ScPt₂Ag intermetallic [P4/mmm]
functional: WC
conventional cell volume: 64.11 Å³
number of atoms in the cell: 4

FeIn2Si [P4/nmm]
functional: r²SCAN
unit-cell volume: 587.5 Å³
number of atoms in the cell: 32

Ta₂SiGe₃ [Amm2]
functional: PET-MAD-S 1.6 (machine-learned potential)
unit cell volume (12 atoms): 186.9 Å³

In₃Al₂P₃Sb₂ [R3m]
functional: PET-OMat-S (machine-learned potential)
volume of the unit cell (hexagonal axes, 30 atoms): 833.9 Å³

DyCu₄Al₈ intermetallic [I4/mmm]
functional: r²SCAN
unit cell volume: 388.2 Å³
number of formula units Z: 2

CoGe2 [Cmce]
functional: PBEsol
unit cell volume (Z = 8): 336.3 Å³

Hg₂IBr [I4mm]
functional: r²SCAN+rVV10
unit cell volume: 261.0 Å³
number of formula units Z: 2

Mg₅PtAu₂ intermetallic [Pbam]
functional: r²SCAN
volume of the unit cell (Z = 2): 286.4 Å³
volume per atom: 17.90 Å³